Computed values

| Crystal | Space group | Functional | Remark | Total spin moment [μB per formula unit] |
|---|---|---|---|---|
| Rb2O2H(OH)·H2O | Pm | r2SCAN+rVV10 | - | 0.00 |
| MgCu2-type TmPt2 | - | r2SCANh | 4f moments left out | 0.00 |
| Cu2ZnSiSeS3 | Cm | r2SCAN | - | 0.00 |
| La2Co2S5 | Pnma | HSE06+D3 | - | 0.00 |
| AmBi | R-3m | HISS | - | 0.00 |
| KErS2 | R-3m | HSE06 | not the ground state | 3.0 |
| LaRh2Ge7 | Cmcm | r2SCAN | - | 0.00 |
| Mg5Si | R-3m | r2SCAN | - | 0.00 |
| Th3N3BrF2 | R-3m | r2SCAN+rVV10 | - | 0.00 |
| Fe2TiSi | Fm-3m | r2SCAN | - | 0.00 |
| ScGeTe | P-3m1 | r2SCAN | - | 0.00 |
| Ag3BeAlSi4O12 | Cc | HSE06 | - | 0.00 |
| Cs3Zr2Cl9 | P63/mmc | r2SCAN+rVV10 | - | 0.00 |
| K2SnCl3F | Cc | r2SCAN | - | 0.00 |
| Ni2Fe2CoPd2 | Pm | HSE06 | another spin order may be lower | 10.71 |
| Zr5TaSb3 | Immm | r2SCAN | - | 0.00 |